Calculated properties

| compound | space group | functional | remark | result |
|---|---|---|---|---|
| Ta$_{2}$NbB$_{6}$ | R$\bar{3}$m | rSCAN | - | volume of the conventional unit cell (hexagonal axes) 248.3 Å³; number of formula units Z 3 |
| FeS (ferrous sulfide) | P4/nmm | optB88-vdW | not the ground state; doubtful: it relaxed to a cell whose proportions differ from the given one's by over 8% | unit cell volume 57.10 Å³; number of formula units Z 2; volume per atom 14.27 Å³ |
| YNi$_{5}$Al$_{2}$ | I4/mmm | PET-OMat-S (machine-learned potential) | - | cell volume 211.0 Å³; number of formula units Z 2; volume per atom 13.19 Å³ |
| YScB2O6 | R-3 | DFT (LDA) | - | unit-cell volume (hexagonal axes) 315.9 Å³; number of atoms in the cell 30 |
| CsK$_{2}$Na$_{3}$Cl$_{6}$ | C2/m | r²SCAN+rVV10 | - | cell volume V 658.1 Å³; number of atoms in the cell 24 |
| Pb3Zn2HgTe6 | C2/m | DFT-PBEsol | - | unit cell volume 683.6 Å³; number of formula units Z 2 |
| Al7RhNi6Ag2 | I-42m | DFT-PBEsol | - | volume of the conventional unit cell (Z = 2) 413.8 Å³ |
| GaB$_{5}$P$_{6}$ | P31m | PET-MAD-S 1.6 (machine-learned potential) | - | unit cell volume 154.5 Å³; number of formula units Z 1 |
| Ti4N | Cmmm | DFT-r2SCAN | - | unit cell volume (10 atoms) 145.8 Å³ |
| Cu$_{2}$ZnI$_{4}$ | P$\bar{4}$2m | DFT (LDA) | - | unit cell volume (7 atoms) 199.4 Å³ |
| δ-TiCu | P4/mmm | vdW-DF-cx | - | unit cell volume (2 atoms) 27.49 Å³; volume per atom 13.74 Å³ |
| InGaSe$_{2}$ | R3m | PBE+D3(BJ) | - | cell volume (hexagonal axes) 321.7 Å³; number of formula units Z 3 |
| Sc2Ta3Ir5 | P4/mmm | DFT-r2SCAN | - | cell volume V (Z = 1) 161.3 Å³ |
| TiHf$_{2}$NbSi$_{4}$ | Pmmm | DFT-PBE | - | unit-cell volume (Z = 1) 132.5 Å³ |
| Hf$_{2}$V$_{2}$Si$_{3}$Ge | Pm | SevenNet-0 (machine-learned potential) | - | cell volume V (8 atoms) 124.1 Å³ |
| RbTe | Pbam | DFT-PBEsol | - | conventional cell volume 303.5 Å³; number of atoms in the cell 8 |
| Ga7N3Sb2As2 | P1 | DFT-r2SCAN | - | conventional cell volume (14 atoms) 256.8 Å³ |
| FrZnAs | P-6m2 | vdW-DF-cx | - | unit cell volume (3 atoms) 92.82 Å³ |
| tetragonal PTO | P4mm | DFT-HSE06 | - | unit-cell volume 67.51 Å³; number of atoms in the cell 5; volume per atom 13.50 Å³ |
| YGeNO$_{2}$ | Imma | BEEF-vdW | - | cell volume 223.5 Å³; number of atoms in the cell 20 |
| akimotoite (magnesium metasilicate) | - | DFT-r2SCAN | - | conventional cell volume (hexagonal axes, 30 atoms) 262.8 Å³ |
| MgWRh$_{2}$ | P4/mmm | DFT-PBEsol | - | conventional cell volume (Z = 1) 58.47 Å³ |
| Hf$_{4}$TiCN$_{4}$ | R3m | MACE-MPA-0 (machine-learned potential) | - | volume of the conventional unit cell (hexagonal axes, Z = 3) 342.6 Å³ |
| inverse spinel magnesium orthostannate | Imma | PET-MAD-S 1.6 (machine-learned potential) | - | unit-cell volume 322.8 Å³; number of formula units Z 4; volume per atom 11.53 Å³ |
| TiVCl6 | Pnn2 | DFT-PBE | - | conventional cell volume (16 atoms) 392.8 Å³ |
| ZrCuGe | P6$_{3}$/mmc | DFT-PBEsol | - | unit cell volume 95.76 Å³; number of atoms in the cell 6 |
| Ta$_{11}$W$_{3}$Pd$_{2}$Se$_{2}$ | P4mm | r²SCAN+rVV10 | - | volume of the unit cell 313.6 Å³; number of atoms in the cell 18; volume per atom 17.42 Å³ |
| Y$_{2}$IrZn | P2$_{1}$/m | DFT-r2SCAN | - | volume of the conventional unit cell (Z = 2) 178.1 Å³ |
| TaMnPt$_{2}$ | I4/mmm | DFT-r2SCAN | - | volume of the conventional unit cell (8 atoms) 121.9 Å³; volume per atom 15.24 Å³ |
| cubic perovskite calcium tin oxide | Pm$\bar{3}$m | rigid-ion Morse (force field) | - | cell volume V 64.70 Å³; number of formula units Z 1 |
| BaC2 | R-3m | HSE06+D3 | - | unit-cell volume (hexagonal axes, Z = 3) 165.3 Å³; volume per atom 18.37 Å³ |
| SiH | R$\bar{3}$m | rev-vdW-DF2 | - | unit cell volume (hexagonal axes, Z = 6) 192.4 Å³; volume per atom 16.03 Å³ |